cubic AgNi₂Pb (space group #225); MVS; theoretical band gap: 0.00 eV
monoclinic MgPb₃S₃Se (space group #8), (010) slab, 6.1 Å film; HSE06 hybrid DFT; surface electron affinity: 3.83 eV
Mn3Cu2Zn3 (space group Immm); SevenNet-l3i5 (machine-learned potential); shear modulus (Hill average): 41.84 GPa; Young's modulus (Hill average): 111.8 GPa; Poisson's ratio (Hill average): 0.336; longitudinal speed of sound in a polycrystal: 4.686 km/s; transverse speed of sound in a polycrystal: 2.327 km/s; elastic Debye temperature: 329.7 K
trigonal S₉Sc₄Y₂ (space group #165); HSE06 hybrid DFT; electronic permittivity: 6.15; refractive index: 2.48; birefringence: 0.010; reflectance below the gap: 0.181; electronic polarisability: 51.0 Å³ per formula unit
tetragonal CoNi₂Zn (space group #139), (100) slab, 7.1 Å film; DFT (PBEsol); net magnetic moment: 0.63 μB/atom
hexagonal AlErZn (space group #194); r2SCAN meta-GGA; formation energy: -0.50 eV/atom
Ti–W–Zr–O glass (27.6 at.% Ti, 2.6 at.% W, 2.3 at.% Zr and 67.5 at.% O); r2SCAN+rVV10 (remark: a learned potential made the glass); harmonic heat capacity (100 K): 0.216 J/(g K); harmonic heat capacity (150 K): 0.346 J/(g K); harmonic heat capacity (200 K): 0.450 J/(g K); harmonic heat capacity (250 K): 0.529 J/(g K); harmonic heat capacity (300 K): 0.587 J/(g K); harmonic heat capacity (400 K): 0.663 J/(g K)
orthorhombic BaMg₂S₃ (space group #71); r2SCAN meta-GGA; mean on site force constant (Ba): 55 N/m; mean on site force constant (Mg): 94 N/m; mean on site force constant (S): 97 N/m
rhombohedral BiMg₂O₆Tl (space group #146); r2SCAN meta-GGA; mean electron effective mass: 0.32 m_e
tetragonal AcHLiN (space group #129); r2SCAN meta-GGA; distance to the next valence band: 0.00 eV
monoclinic Cl₂Pb₃Se₂ (space group #12); r2SCAN+rVV10 shifted to the HSE06 gap; theoretical onset above band gap: 0.06 eV; onset of direct absorption at 10 per μm: 2.53 eV; direct absorption at 589 nm: 1.8 per μm; efficiency of an ideal solar cell 0.5 μm thick by direct absorption: 23.2 %
tetragonal LuNi₄P₂ (space group #136); r2SCAN meta-GGA; shear modulus: 84.3 GPa; Young's modulus: 220 GPa; Poisson ratio: 0.31; density: 9.04 g/cm³; hydrostatic bulk modulus: 188 GPa; universal anisotropy index: 0.20